DFT results

Task: estimate the DFT-HSE06 result for triclinic CaBr4 (P-1, no. 2).
Answer: calculated minimum vertical gap between the valence and conduction bands 3.02 eV

Task: estimate the DFT-HSE06 result for β-BaV2(P2O7)2.
Answer: calculated minimum vertical gap between the valence and conduction bands 3.29 eV

Q: What does DFT-HSE06 give for HoAlO3 perovskite (remark: 4f levels left out)?
A: The calculated minimum vertical gap between the valence and conduction bands is 7.66 eV.

Task: estimate the GW (G0W0 from r2SCAN) result for CaZnO2 (Pnma).
Answer: calculated minimum vertical gap between the valence and conduction bands 4.37 eV, quasiparticle residue at the top of the valence band 0.77, Z factor at the conduction band edge 0.83, calculated energy gap including spin-orbit interaction 4.30 eV and calculated direct gap Eg,dir with spin-orbit coupling included 4.37 eV

Q: What does DFT-HSE06 give for wadeite-type Tl2TiSi3O9?
A: The calculated minimum vertical gap between the valence and conduction bands is 4.36 eV and the calculated energy gap including spin-orbit interaction is 4.25 eV.

Q: What does GW (G0W0 from r2SCAN) give for orthorhombic MgNb2O4 (Pbcm, no. 57)?
A: The calculated minimum vertical gap between the valence and conduction bands is 2.42 eV, the quasiparticle residue at the top of the valence band is 0.76, the Z factor at the conduction band edge is 0.77, the calculated energy gap including spin-orbit interaction is 2.09 eV and the calculated direct gap Eg,dir with spin-orbit coupling included is 2.37 eV.

Q: What does DFT-HSE06 give for M-DyTaO4 (remark: 4f levels left out)?
A: The calculated minimum vertical gap between the valence and conduction bands is 5.91 eV, the calculated energy gap including spin-orbit interaction is 5.70 eV and the calculated direct gap Eg,dir with spin-orbit coupling included is 5.87 eV.

Q: What does DFT-HSE06 give for CaHfGe2O7 (C2)?
A: The calculated minimum vertical gap between the valence and conduction bands is 5.89 eV, the calculated energy gap including spin-orbit interaction is 5.89 eV and the calculated direct gap Eg,dir with spin-orbit coupling included is 5.89 eV.

Task: estimate the DFT-r2SCAN result for ScGaSiO5 (P21/c).
Answer: calculated minimum vertical gap between the valence and conduction bands 5.22 eV

Task: estimate the DFT-HSE06 result for trigonal Ra3Co2H12 (P-3m1, no. 164).
Answer: calculated minimum vertical gap between the valence and conduction bands 4.26 eV, calculated energy gap including spin-orbit interaction 4.07 eV and calculated direct gap Eg,dir with spin-orbit coupling included 4.14 eV

Task: estimate the DFT-HSE06 result for tetragonal SrGa2O4 (I-42d, no. 122).
Answer: calculated minimum vertical gap between the valence and conduction bands 4.64 eV and calculated energy gap including spin-orbit interaction 4.62 eV
As measured, SrGa2O4 (phase not stated) has an optical gap of 4.7 eV (optical absorption).

Task: estimate the DFT-HSE06 result for pyrochlore Y2Hf2O7.
Answer: calculated minimum vertical gap between the valence and conduction bands 4.80 eV

Task: estimate the DFT-HSE06 result for monoclinic LuZrF7 (P2_1, no. 4).
Answer: calculated minimum vertical gap between the valence and conduction bands 8.40 eV, calculated energy gap including spin-orbit interaction 8.36 eV and calculated direct gap Eg,dir with spin-orbit coupling included 8.37 eV

Q: What does DFT-HSE06 give for monoclinic BaCr(PO4)2 (C2/m, no. 12)?
A: The calculated minimum vertical gap between the valence and conduction bands is 1.92 eV.

Q: What does DFT-HSE06 give for triclinic C12H14N2O7S (P-1, no. 2)?
A: The calculated minimum vertical gap between the valence and conduction bands is 3.32 eV and the calculated energy gap including spin-orbit interaction is 3.31 eV.

Q: What does DFT-HSE06 give for tetragonal CsMnI2Br (I4cm, no. 108)?
A: The calculated minimum vertical gap between the valence and conduction bands is 3.58 eV and the calculated energy gap including spin-orbit interaction is 3.29 eV.

Q: What does r2SCAN+rVV10 give for orthorhombic RbAgNpTe3 (Cmcm, no. 63)?
A: The calculated minimum vertical gap between the valence and conduction bands is 0.79 eV and the calculated energy gap including spin-orbit interaction is 0.68 eV.

Q: What does DFT-HSE06 give for monoclinic MnPtSbO6 (Pc, no. 7)?
A: The calculated minimum vertical gap between the valence and conduction bands is 1.96 eV.

Q: What does DFT-HSE06 give for monoclinic Ba2Y2Ge4O13 (C2/c, no. 15)?
A: The calculated minimum vertical gap between the valence and conduction bands is 5.50 eV and the calculated energy gap including spin-orbit interaction is 5.50 eV.

Q: What does DFT-HSE06 give for orthorhombic C4H4N6S4Zn (P2_12_12_1, no. 19)?
A: The calculated minimum vertical gap between the valence and conduction bands is 4.14 eV and the calculated energy gap including spin-orbit interaction is 4.14 eV.

Task: estimate the DFT-HSE06 result for Li2PbO3 (C2/c).
Answer: calculated minimum vertical gap between the valence and conduction bands 3.03 eV, calculated energy gap including spin-orbit interaction 3.00 eV and calculated direct gap Eg,dir with spin-orbit coupling included 3.03 eV

Task: estimate the DFT-HSE06 result for Fr4KBr5 (I4/m).
Answer: calculated minimum vertical gap between the valence and conduction bands 5.03 eV, calculated energy gap including spin-orbit interaction 4.79 eV and calculated direct gap Eg,dir with spin-orbit coupling included 4.86 eV

Task: estimate the DFT-HSE06 result for Pd3SnO8 (P2).
Answer: calculated minimum vertical gap between the valence and conduction bands 1.74 eV

Task: estimate the DFT-HSE06 result for monoclinic Rb2NpBr4Cl2 (C2/m, no. 12).
Answer: calculated minimum vertical gap between the valence and conduction bands 3.08 eV

Q: What does DFT-HSE06 give for triclinic AuNbF10 (P-1, no. 2)?
A: The calculated minimum vertical gap between the valence and conduction bands is 3.97 eV, the calculated energy gap including spin-orbit interaction is 3.93 eV and the calculated direct gap Eg,dir with spin-orbit coupling included is 3.95 eV.

Q: What does DFT-HSE06 give for trigonal KGaSiO4 (P31c, no. 159)?
A: The calculated minimum vertical gap between the valence and conduction bands is 5.85 eV.

Task: estimate the G0W0 from r2SCAN result for α-CsCl (Pm-3m) (on the r2SCAN+rVV10 structure).
Answer: calculated minimum vertical gap between the valence and conduction bands 8.40 eV
Experimentally, it has a band gap of 8.3 eV (CsCl type, mostly low-temperature values).

Q: What does DFT-HSE06 give for monoclinic Rb3Pr2SmO6 (C2/m, no. 12) (remark: 4f levels left out)?
A: The calculated minimum vertical gap between the valence and conduction bands is 4.88 eV.

Q: What does DFT-HSE06 give for rhombohedral Hg9(AsO4)4 (R3c, no. 161)?
A: The calculated minimum vertical gap between the valence and conduction bands is 3.06 eV.

Task: estimate the DFT-HSE06 result for orthorhombic CsCeCrO4 (Imma, no. 74).
Answer: calculated minimum vertical gap between the valence and conduction bands 2.43 eV

Q: What does DFT-r2SCAN give for Ag2SeO4 (I-42m)?
A: The calculated minimum vertical gap between the valence and conduction bands is 1.33 eV.

Task: estimate the DFT-HSE06 result for rhombohedral SiS2F12 (R-3, no. 148).
Answer: calculated minimum vertical gap between the valence and conduction bands 7.15 eV